Cr3C2 [Pnma], at 300 K; r²SCAN; median free path ℓ of the phonons that carry heat: 38 nm; median speed of heat-carrying phonons: 4.4 km/s; median relaxation time of heat-carrying phonons: 7.6 ps
orthorhombic ZnInAlO₄ [Cmcm], at 300 K; r²SCAN; median free path ℓ of the phonons that carry heat: 120 nm; median speed of heat-carrying phonons: 3.5 km/s; median relaxation time of heat-carrying phonons: 30 ps
cubic PtIn₆Ge₂O₉ [Fm3̄m], at 300 K; r²SCAN; median free path ℓ of the phonons that carry heat: 19 nm; median speed of heat-carrying phonons: 2.5 km/s; median relaxation time of heat-carrying phonons: 5.6 ps
triclinic ordered TiGe₀.₂₅Si₁.₇₅ [P1̄], at 300 K; r²SCAN; median free path ℓ of the phonons that carry heat: 47 nm; median speed of heat-carrying phonons: 4.2 km/s; median relaxation time of heat-carrying phonons: 11 ps
scheelite-type YVO₄, at 300 K; r²SCAN; median free path ℓ of the phonons that carry heat: 23 nm; median speed of heat-carrying phonons: 3.4 km/s; median relaxation time of heat-carrying phonons: 5.9 ps
rhombohedral InS [R3̄m], at 300 K; r2SCAN+rVV10; median free path ℓ of the phonons that carry heat: 62 nm; median speed of heat-carrying phonons: 1.8 km/s; median relaxation time of heat-carrying phonons: 35 ps
tetragonal MoSi₂, at 600 K; r²SCAN; median free path ℓ of the phonons that carry heat: 21 nm; median speed of heat-carrying phonons: 4.0 km/s; median relaxation time of heat-carrying phonons: 5.2 ps
hexagonal Cs₃Fe₂Br₉ [P6₃/mmc], at 300 K; r2SCAN+U+rVV10; median free path ℓ of the phonons that carry heat: 11 nm; median speed of heat-carrying phonons: 1.3 km/s; median relaxation time of heat-carrying phonons: 7.0 ps
triclinic Hf₂MoO₆ [P1̄], at 300 K; r2SCAN+U; median free path ℓ of the phonons that carry heat: 74 nm; median speed of heat-carrying phonons: 3.5 km/s; median relaxation time of heat-carrying phonons: 19 ps
monoclinic Ba₂YAlO₅ [P2₁/c], at 300 K; r²SCAN; median free path ℓ of the phonons that carry heat: 25 nm; median speed of heat-carrying phonons: 2.6 km/s; median relaxation time of heat-carrying phonons: 9.1 ps
orthorhombic ordered Hg₀.₅Cd₀.₅Se [Pmn2₁], at 300 K; r2SCAN+rVV10; median free path ℓ of the phonons that carry heat: 5.2 nm; median speed of heat-carrying phonons: 1.4 km/s; median relaxation time of heat-carrying phonons: 3.3 ps
CuScSe2 [C2/m], at 300 K; r²SCAN; median free path ℓ of the phonons that carry heat: 42 nm; median speed of heat-carrying phonons: 2.3 km/s; median relaxation time of heat-carrying phonons: 17 ps
rhombohedral ZnNiFe₄O₈ [R3m], at 600 K; r2SCAN+U; median free path ℓ of the phonons that carry heat: 12 nm; median speed of heat-carrying phonons: 3.5 km/s; median relaxation time of heat-carrying phonons: 2.7 ps
rhombohedral PtP₂S₆ [R3], at 300 K; r2SCAN+rVV10; median free path ℓ of the phonons that carry heat: 130 nm; median speed of heat-carrying phonons: 3.1 km/s; median relaxation time of heat-carrying phonons: 35 ps
B19 MoRh [Pmma], at 600 K; r²SCAN; median free path ℓ of the phonons that carry heat: 12 nm; median speed of heat-carrying phonons: 2.2 km/s; median relaxation time of heat-carrying phonons: 5.5 ps
monoclinic ZrMo₂O₈ [C2/m], at 300 K; r2SCAN+rVV10; median free path ℓ of the phonons that carry heat: 7.9 nm; median speed of heat-carrying phonons: 2.4 km/s; median relaxation time of heat-carrying phonons: 3.2 ps
LaMg2VN4 [Pmn21], at 600 K; r²SCAN; median free path ℓ of the phonons that carry heat: 27 nm; median speed of heat-carrying phonons: 2.7 km/s; median relaxation time of heat-carrying phonons: 9.3 ps
AgGaTe2 [P-4m2], at 300 K; r2SCAN+rVV10; median free path ℓ of the phonons that carry heat: 16 nm; median speed of heat-carrying phonons: 1.5 km/s; median relaxation time of heat-carrying phonons: 11 ps
orthorhombic FeAl₂ [Fddd], at 600 K; r²SCAN; median free path ℓ of the phonons that carry heat: 8.1 nm; median speed of heat-carrying phonons: 3.6 km/s; median relaxation time of heat-carrying phonons: 2.1 ps
Ca3NiMnO6 [R-3c], at 600 K; r2SCAN+U; median free path ℓ of the phonons that carry heat: 8.4 nm; median speed of heat-carrying phonons: 3.9 km/s; median relaxation time of heat-carrying phonons: 2.0 ps
tetragonal Li₁₀Zn₄O₉ [P4₂/nmc], at 300 K; r²SCAN; median free path ℓ of the phonons that carry heat: 42 nm; median speed of heat-carrying phonons: 3.3 km/s; median relaxation time of heat-carrying phonons: 13 ps
tetragonal CoAs₂O₄ [P4₂/m], at 300 K; r2SCAN+U; median free path ℓ of the phonons that carry heat: 44 nm; median speed of heat-carrying phonons: 2.6 km/s; median relaxation time of heat-carrying phonons: 15 ps
HgInAsSe [R3m], at 300 K; r2SCAN+rVV10; median free path ℓ of the phonons that carry heat: 11 nm; median speed of heat-carrying phonons: 1.5 km/s; median relaxation time of heat-carrying phonons: 7.1 ps
trigonal Mg₂Al₂Se₃S₂ [P3̄m1], at 600 K; r2SCAN+rVV10; median free path ℓ of the phonons that carry heat: 17 nm; median speed of heat-carrying phonons: 2.6 km/s; median relaxation time of heat-carrying phonons: 6.6 ps